Computed values

Compound & Space group & Case & Method & Result \\
\hline
HfP2Se6 & R3 & at a temperature of 600 K & r2SCAN+rVV10 & median velocity of phonons carrying heat along the best-conducting direction 1.5 km s⁻¹; median lifetime of heat-carrying phonons along the direction of highest thermal conductivity 11 ps \\
KNdS2 & R-3m & at 600 K & r2SCAN+rVV10 & median phonon group velocity (heat-carrying modes, minimum-κ direction) 1.6 km s⁻¹; median phonon lifetime (heat-carrying modes, minimum-κ direction) 11 ps \\